First-principles data

When HgAsN in P3m1, no. 156 is calculated with PBEsol, the unit cell volume (3 atoms) is 52.70 Å³. When ZnTiN2 in Pmc2_1, no. 26 is calculated with r2SCAN, the volume of the conventional unit cell (8 atoms) is 95.44 Å³. We ran GFN1-xTB (tight binding) on Ir6Pt in R-3m and found that its volume of the unit cell (hexagonal axes) is 328.0 Å³ and its number of atoms in the cell is 21. When YCuS2 in Pnma is calculated with PBEsol, the cell volume is 320.1 Å³ and the number of formula units Z is 4. We ran PBEsol on In2Al5As4Sb3 in R3m, no. 160 and found that its volume of the conventional unit cell (hexagonal axes) is 1131 Å³, its number of atoms in the cell is 42 and its volume per atom is 26.92 Å³. When Ni4CuAuIn6 in Immm is calculated with PET-OMat-S (machine-learned potential), the unit cell volume (24 atoms) is 448.4 Å³. When K3AuSi4 in Pmmn is calculated with PBEsol, the conventional cell volume (Z = 2) is 455.4 Å³. We ran rev-vdW-DF2 on Ca2Pt2Zn in Immm, no. 71 and found that its cell volume V (10 atoms) is 211.5 Å³. We ran r2SCAN+rVV10 on LiUF5 in I4_1/a, no. 88 and found that its unit-cell volume (Z = 16) is 1416 Å³. When Cd4Al6O12Te in I-43m, no. 217 is calculated with r2SCAN, the cell volume V is 723.1 Å³, the number of formula units Z is 2 and the volume per atom is 15.72 Å³. We ran r2SCAN+rVV10 on Re2RuZn2P3 in Pnma, no. 62 and found that its conventional cell volume is 437.8 Å³ and its number of formula units Z is 4. We ran r2SCAN+rVV10 on CdZn3Ga4Sb4Te4 in R3m, no. 160 and found that its cell volume (hexagonal axes, 48 atoms) is 1395 Å³. We ran r2SCAN+SOC on Ca3MgAg2 in P4/mmm, no. 123 and found that its unit-cell volume (6 atoms) is 162.3 Å³. We ran HSE06 on CrPt4Zn in P4/mmm, no. 123 (remark: not the ground state; doubtful) and found that its unit cell volume is 88.08 Å³ and its number of atoms in the cell is 6. We ran SevenNet-l3i5 (machine-learned potential) on LiFe3C in Pm-3m, no. 221 and found that its unit cell volume (Z = 1) is 53.62 Å³. When MgHg3STe3 in Amm2, no. 38 is calculated with r2SCAN, the volume of the conventional unit cell is 522.0 Å³ and the number of formula units Z is 2. When Cs6TaNbPo8 in P-43m, no. 215 is calculated with MS0, the unit cell volume is 833.9 Å³, the number of atoms in the cell is 16 and the volume per atom is 52.12 Å³. We ran PBEsol+D3 on SnGeSi2O8 in P1 and found that its volume of the unit cell is 182.8 Å³, its number of atoms in the cell is 12 and its volume per atom is 15.24 Å³. We ran EAM (force field) on NiAl2 in P2_1/m, no. 11 and found that its volume of the unit cell is 80.06 Å³ and its number of atoms in the cell is 6. We ran vdW-DF2 on KBeSb in P-6m2, no. 187 and found that its unit-cell volume (3 atoms) is 87.67 Å³. We ran PET-OMat-S (machine-learned potential) on Hf5S4 in I4/m, no. 87 and found that its conventional cell volume (Z = 2) is 349.8 Å³ and its volume per atom is 19.43 Å³. When GeTiO4 in Pmmm, no. 47 is calculated with r2SCAN, the volume of the conventional unit cell (Z = 2) is 118.7 Å³. We ran r2SCAN+rVV10 on InAlBi2 in I-42d and found that its cell volume V is 554.9 Å³ and its number of atoms in the cell is 16. When Cu3PO4 in P-43m, no. 215 is calculated with PET-OMat-S (machine-learned potential), the conventional cell volume is 92.44 Å³ and the number of formula units Z is 1.